DFT results

CaIn2O4 (Fd-3m), Ca on In's site
functional: r2SCAN with HSE06 band edges
remark: further charges may be stable
ZPL (e⁻ capture at q = 0): 2.62 eV
Franck-Condon shift dFC for capture of an electron by a center of charge 0: 0.95 eV
mean phonon energy ħω for electron capture at q = 0: 47 meV
lower bound to the Huang-Rhys S factor for electron capture at a centre in charge state 0: 20.2
classical barrier for electron capture by multiphonon emission at a center of charge 0: 0.73 eV
luminescence band maximum for radiative capture of an electron by the defect with charge 0: 1.67 eV

Te2Se3Br(11-1) (P-1)
functional: r2SCAN+rVV10
surface energy σ: 0.18 J m-2